Compound; Space group; Case; Theory; Remark; Result
Ti5Si3 (10-10) [P63/mcm]/GaF3 (01-12) [R-3c] interface; -; -; r²SCAN+rVV10; this method failed a lab check: work of separation; W_sep 2.77 J/m²
zinc metasilicate; R3c; -; vdW-DF; -; computed electronic band gap 3.53 eV
titanium-zinc metallic glass (59 at.% Ti and 41 at.% Zn); -; -; r²SCAN; a learned potential made the glass; "material density 5.741 g/cm3; mean coordination number 12.157; average bond length 2.818 angstrom; energy of formation ΔE_f -0.048 eV atom⁻¹"
Y2GeS5; P21/c; -; r²SCAN; -; "single-crystal elastic constant C44 28.4 GPa; single-crystal elastic constant C55 31.5 GPa; single-crystal elastic constant C66 35.3 GPa; single-crystal elastic constant C15 -12.2 GPa; single-crystal elastic constant C25 11.2 GPa; single-crystal elastic constant C35 3.2 GPa"
GaHPo; Cm; -; r²SCAN shifted to the HSE06 gap+SOC; -; "zero-frequency electronic refractive index 3.04; ion-clamped dielectric constant 9.24; index of refraction n for 589 nm light 3.46; long-wavelength birefringence 0.631; Δn at 589 nm 0.702; direct absorption onset at α = 1 μm⁻¹ 1.05 eV"
CoBaTeO6; C2; -; r²SCAN+U; -; "E_above_hull 3 meV/atom; D_calc 5.38 g/cm3; spin-orbit-corrected formation energy per atom -1.693 eV atom⁻¹"
Cu3Au-type SnPd3; -; W_{Sn}, 1 in every 8 substituted; r²SCAN-L; -; computed energy gap between occupied and unoccupied states 0.000 eV
Th2C3; I-43d; -; r²SCAN; -; bulk elastic modulus 151 GPa
RuSbAs; P21/c; -; r²SCAN; -; "abs(C_Q) for Sb 369 MHz; highest Sb NQR frequency 104 MHz; V_zz at the As nucleus -16.2 ×10²¹ V/m²; EFG asymmetry parameter η at the As site 0.60; abs(C_Q) for As 122 MHz; highest As NQR frequency 64.5 MHz"
CaCs4F5; I4/m; -; r²SCAN; -; number of electrons outside the atoms per formula unit 0.30
Ba2PtCuAl4; Amm2; -; r²SCAN; -; "volume-normalised absorption cross-section of a small spherical particle in water over 400–700 nm 23 μm²/μm³; volume-normalised absorption cross-section of a small spherical particle in water over 700–1350 nm 7.5 μm²/μm³"
MnFrBr3; P63/mmc; -; r²SCAN+rVV10; not the ground state; formation energy -1.80 eV atom⁻¹
ThSe3; P21/m; at 600 K; r²SCAN+rVV10; -; "phonon thermal conductivity 1.3 W/m·K; k_L (no isotope scattering) 1.3 W/m·K; lattice thermal conductivity at a grain size of 100 nm 1.0 W/m·K; lattice component of thermal diffusivity 0.93 mm²/s; constant-volume heat capacity 1.41 MJ/(m³ K); mode-heat-capacity-weighted average anharmonic linewidth as a percentage of frequency 4.0"
GaIr2Ba2; C2/c; -; r²SCAN; -; "closest Ir–Ga contact distance 2.62 angstrom; distance between nearest iridium atoms 2.62 angstrom; closest Ba–Ir contact distance 3.15 angstrom"
InAg3; I4/mmm; -; r²SCAN; -; formation energy -0.05 eV atom⁻¹
Yb2SnGe2; P4/mbm; -; r²SCAN; -; "interband contribution to ε_2 at 0.5 eV 65; interband contribution to ε_2 at 0.75 eV 61; interband contribution to ε_2 at 1 eV 29; interband contribution to ε_2 at 1.25 eV 30; interband contribution to ε_2 at 1.5 eV 32; interband contribution to ε_2 at 2 eV 24"